AlGaMg in #187 by r2SCAN => hyperbolic bandwidth 0.00 eV, mean imaginary part of the interband dielectric function from 800 to 2500 nm 59
In$_{2}$Zn$_{15}$Sr$_{2}$ in #166 by r2SCAN => hyperbolic bandwidth 0.00 eV, mean imaginary part of the interband dielectric function from 800 to 2500 nm 67
AlNi$_{4}$Ge$_{3}$ in #8 by r2SCAN => hyperbolic bandwidth 0.00 eV, mean imaginary part of the interband dielectric function from 800 to 2500 nm 27
GaInAu$_{2}$Sr in #119 by r2SCAN => hyperbolic bandwidth 0.00 eV, mean imaginary part of the interband dielectric function from 800 to 2500 nm 28
NiMg$_{4}$Y in #51 by r2SCAN => hyperbolic bandwidth 0.00 eV, mean imaginary part of the interband dielectric function from 800 to 2500 nm 42
Pd$_{9}$Hf$_{2}$Sc in #123 by r2SCAN => hyperbolic bandwidth 0.00 eV, mean imaginary part of the interband dielectric function from 800 to 2500 nm 4.4
AgYLa in #63 by r2SCAN => hyperbolic bandwidth 0.00 eV, mean imaginary part of the interband dielectric function from 800 to 2500 nm 36
Ca4Cu2Al3 in C2/m by r2SCAN => hyperbolic bandwidth 0.00 eV, mean imaginary part of the interband dielectric function from 800 to 2500 nm 36
BiNi$_{2}$Te in #57 by r2SCAN => hyperbolic bandwidth 0.00 eV, mean imaginary part of the interband dielectric function from 800 to 2500 nm 53
hcp Gd in #194 by r2SCAN => hyperbolic bandwidth 0.00 eV, mean imaginary part of the interband dielectric function from 800 to 2500 nm 29
SnAu$_{2}$Sc in #63 by r2SCAN => hyperbolic bandwidth 0.00 eV, mean imaginary part of the interband dielectric function from 800 to 2500 nm 35
Tl$_{2}$AgBa$_{3}$ in #65 by r2SCAN => hyperbolic bandwidth 0.00 eV, mean imaginary part of the interband dielectric function from 800 to 2500 nm 33
GaZn$_{2}$Ni$_{2}$ in #12 by r2SCAN => hyperbolic bandwidth 0.00 eV, mean imaginary part of the interband dielectric function from 800 to 2500 nm 20
Au$_{2}$Mg$_{5}$ in #15 by r2SCAN => hyperbolic bandwidth 0.00 eV, mean imaginary part of the interband dielectric function from 800 to 2500 nm 67
Zr$_{2}$Y in #63 by r2SCAN => hyperbolic bandwidth 0.00 eV, mean imaginary part of the interband dielectric function from 800 to 2500 nm 44
Al$_{3}$Ni$_{2}$Fe in #123 by r2SCAN => hyperbolic bandwidth 0.00 eV, mean imaginary part of the interband dielectric function from 800 to 2500 nm 28